{"formula": "Mg3SSe2", "sg": "I-4m2", "xc": "SevenNet-0 (machine-learned potential)", "conventional cell volume (12 atoms) [Å³]": 307.9}
{"formula": "MnHfF6", "sg": "R-3", "xc": "PET-OMat-S (machine-learned potential)", "volume of the conventional unit cell (hexagonal axes) [Å³]": 425.0, "number of formula units Z": 3}
{"formula": "YIr2B2", "sg": "Fddd", "xc": "PBE", "volume of the unit cell (40 atoms) [Å³]": 589.2, "volume per atom [Å³]": 14.73}
{"formula": "Rh3ZnGa2", "sg": "P-3m1", "xc": "r2SCAN", "volume of the conventional unit cell (Z = 1) [Å³]": 80.34}
{"formula": "K4P3Br3", "sg": "Cm", "xc": "PBE", "volume of the conventional unit cell [Å³]": 847.9, "number of formula units Z": 2}
{"formula": "Nd3FeO6", "sg": "Cmc2_1", "xc": "r²SCAN+U", "cell volume (Z = 4) [Å³]": 600.8}
{"formula": "Mo5CrN6", "sg": "C2/m", "xc": "PBEsol", "cell volume V (Z = 2) [Å³]": 228.2}
{"formula": "VCo", "sg": "Pm-3m", "xc": "r2SCAN", "volume of the conventional unit cell (2 atoms) [Å³]": 24.10}
{"formula": "PbF2", "sg": "P4_2/mnm", "xc": "r²SCAN+rVV10", "unit cell volume (Z = 2) [Å³]": 120.7}
{"formula": "Rh5Zn4Al", "sg": "P4/mmm", "xc": "PBEsol", "conventional cell volume [Å³]": 131.2, "number of formula units Z": 1, "volume per atom [Å³]": 13.12}
{"formula": "TiGe", "sg": "Pnma", "xc": "r2SCAN", "conventional cell volume [Å³]": 255.5, "number of formula units Z": 8, "volume per atom [Å³]": 15.97}
{"formula": "PdNiSi", "sg": "F-43m", "xc": "PBEsol", "conventional cell volume [Å³]": 169.2, "number of atoms in the cell": 12}
{"formula": "CaAu2Cd", "sg": "Fm-3m", "xc": "optB88-vdW", "conventional cell volume [Å³]": 343.6, "number of formula units Z": 4}
{"formula": "Ti3Rh", "sg": "Pm-3m", "xc": "r2SCAN", "cell volume V [Å³]": 63.72, "number of atoms in the cell": 4}
{"formula": "Cu2InSn", "sg": "Cmmm", "xc": "r2SCAN", "cell volume (8 atoms) [Å³]": 141.4, "volume per atom [Å³]": 17.67}
{"formula": "Ca3Ag4Au3", "sg": "Pnma", "xc": "r2SCAN", "volume of the conventional unit cell (Z = 4) [Å³]": 883.2, "volume per atom [Å³]": 22.08}